DFT results

Compound  Symmetry  Case  Functional  Remark  E_form (EF at midgap) [eV]
ordered Ga0.75Al0.25P  P-43m  missing Al atom (v_Al), at the chemical potential limit most favorable to the defect  r2SCAN with HSE06 band edges  -  3.23
Bi2CuKS4  Cmc2_1  H interstitial (H_i), at the chemical potential limit most favorable to the defect  r2SCAN with HSE06 band edges  further charges may be stable  0.88
palladium selenate  C2/c  missing Pd atom (v_Pd), host decomposition products as atomic reservoirs  r2SCAN with HSE06 band edges  further charges may be stable  1.17
Ba2O3Zn  C2/c  substitutional Al impurity at the Zn site (Al_Zn), at the chemical potential limit most favorable to the defect  r2SCAN with HSE06 band edges  -  -0.53
α-calcium silicon nitride  -  Si antisite on the N site (Si_N), 8c site at fractional coordinates (0.15, 0.72, 0.04), growth optimized for forming this defect  r2SCAN with HSE06 band edges  further charges may be stable  4.26
CuNb13O33  C2/m  missing Cu atom (v_Cu), at the chemical potential limit most favorable to the defect  r2SCAN with HSE06 band edges  further charges may be stable; By its imaginary polar vibration the perfect crystal would distort at 0 K, and these numbers are for the undistorted form  0.27
As4CdGa4Se  R3m  substitutional Li impurity at the Cd site (Li_Cd), at the chemical potential limit most favorable to the defect  r2SCAN with HSE06 band edges  -  0.16
AsRuSe  P2_1  H interstitial (H_i), at the chemical potential limit most favorable to the defect  r2SCAN with HSE06 band edges  -  1.40
ordered Hg0.5Cd0.5Te  P3m1  substitutional Nd impurity at the Hg site (Nd_Hg), at the chemical potential limit most favorable to the defect  r2SCAN+rVV10 with HSE06 band edges  -  1.12
molybdic oxide  P6_3/m  substitutional F impurity at the O site (F_O), lattice site 6h, frac. coords 0.01 0.28 0.25, host decomposition products as atomic reservoirs  r2SCAN with HSE06 band edges  further charges may be stable  0.39
inverse spinel magnesium gallate  Imma  substitutional Al impurity at the Mg site (Al_Mg), at the chemical potential limit most favorable to the defect  r2SCAN with HSE06 band edges  -  -1.48
Ba2N3V  Cmce  interstitial N (N_i), at the chemical potential limit most favorable to the defect  r2SCAN with HSE06 band edges  further charges may be stable  1.88
inverse spinel magnesium orthostannate  Imma  H interstitial (H_i), at the chemical potential limit most favorable to the defect  r2SCAN with HSE06 band edges  further charges may be stable  0.27
sinnerite (As4Cu6S9)  -  substitutional Ge impurity at the As site (Ge_As), Wyck. 1a, frac. coords. 0.26 0.75 1.0, most defect-favoring growth limit  r2SCAN with HSE06 band edges  -  0.22
C12H10CdN2O8  P2/c  substitutional F impurity at the O site (F_O), 4g, (x, y, z) = (0.04, 0.2, 0.61), μi fixed by the compound's decomposition phases  r2SCAN+rVV10 with HSE06 band edges  further charges may be stable  0.75
Ag2In2Te3S  C2  Tb on Ag's site, in the growth that favours it most  r2SCAN+rVV10 with HSE06 band edges  further charges may be stable  2.56